formula & space group & functional & result \\
\hline
Mg2MnTaO6 & P1 & r2SCAN+U & G-modulus 90.2 GPa; Young modulus 230 GPa; negative ratio of transverse to axial strain 0.28; density 5.95 g/cm3; hydrostatic bulk modulus 167 GPa; universal anisotropic index 0.23 \\
Cr2O9P2 & Pnma & r2SCAN+U & G-modulus 43.3 GPa; Young modulus 112 GPa; negative ratio of transverse to axial strain 0.29; density 3.20 g/cm3; hydrostatic bulk modulus 79.5 GPa; universal anisotropic index 2.3 \\
GeSn2Sr6 & P-62m & r²SCAN & G-modulus 19.2 GPa; Young modulus 47.3 GPa; negative ratio of transverse to axial strain 0.23; density 4.18 g/cm3; hydrostatic bulk modulus 29.6 GPa; universal anisotropic index 0.17 \\
Be4SeTe3 & P-4m2 & r²SCAN & G-modulus 45 GPa; Young modulus 110 GPa \\
Fe4Co5 & I4/mmm & r²SCAN & G-modulus 121 GPa; Young modulus 303 GPa \\
C12H8INO2 & Fdd2 & r2SCAN+rVV10 & G-modulus 5.1 GPa; Young modulus 13.7 GPa; negative ratio of transverse to axial strain 0.35; density 2.08 g/cm3; hydrostatic bulk modulus 12.9 GPa; universal anisotropic index 24 \\
BiINiO6 & P312 & r2SCAN+U & G-modulus 60 GPa; Young modulus 158 GPa \\
ClF3Si & R3m & r2SCAN+rVV10 & G-modulus 5 GPa; Young modulus 12 GPa \\